Within HSE06 hybrid DFT, the point defect Hf_La in glassy La40O60 (remark: this method missed its lab check; a learned potential made the glass; only 2 of 5 sites gave a value) is found to have a σ[ε_vert(0→+1) − E_VBM] over sites of 0.32 eV.
Pt on In's site in amorphous InGaZnO4 was studied in HSE06 hybrid DFT (remark: this method missed its lab check; a learned potential made the glass), where its σ[ε_vert(0→+1) − E_VBM] over sites equals 0.35 eV, its σ[ε_vert(-1→0) − E_VBM] over sites equals 0.34 eV, its σ[ε_vert(-2→-1) − E_VBM] over sites equals 0.23 eV and its σ[ε_vert(-3→-2) − E_VBM] over sites equals 0.28 eV.
Within HSE06 hybrid DFT, the point defect Al_Ge in glassy Ge33.33O66.67 (remark: this method missed its lab check; a learned potential made the glass) is found to have a σ[ε_vert(0→-1) − E_VBM] over sites of 0.23 eV and a σ[ε_vert(-1→0) − E_VBM] over sites of 0.13 eV.
Re on Hf's site in amorphous HfO2 was studied in HSE06 hybrid DFT (remark: this method missed its lab check; a learned potential made the glass), where its σ[ε_vert(+3→+2) − E_VBM] over sites equals 0.18 eV, its σ[ε_vert(+2→+3) − E_VBM] over sites equals 0.04 eV, its σ[ε_vert(+2→+1) − E_VBM] over sites equals 0.31 eV, its σ[ε_vert(+1→+2) − E_VBM] over sites equals 0.17 eV, its σ[ε_vert(+1→0) − E_VBM] over sites equals 0.13 eV and its σ[ε_vert(0→+1) − E_VBM] over sites equals 0.38 eV.
The point defect Bi_Ta in glassy O71.43Ta28.57 was studied in HSE06 hybrid DFT (remark: this method missed its lab check; a learned potential made the glass), where its σ[ε_vert(-1→-2) − E_VBM] over sites equals 0.79 eV and its σ[ε_vert(-2→-1) − E_VBM] over sites equals 0.13 eV.
The point defect Rh_Mg in glassy Al28.57Mg14.29O57.14 was studied in HSE06 hybrid DFT (remark: this method missed its lab check; a learned potential made the glass; often inside a band), where its σ[ε_vert(+1→+2) − E_VBM] over sites equals 0.14 eV and its σ[ε_vert(0→-1) − E_VBM] over sites equals 0.22 eV.
Within HSE06 hybrid DFT, the point defect Cl_i in glassy O60Sc40 (remark: this method missed its lab check; a learned potential made the glass) is found to have a σ[ε_vert(0→-1) − E_VBM] over sites of 0.29 eV.
The point defect C_Y in glassy O60Y40 was studied in HSE06 hybrid DFT (remark: this method missed its lab check; a learned potential made the glass; only 2 of 5 sites gave a value), where its σ[ε_vert(0→-1) − E_VBM] over sites equals 0.07 eV.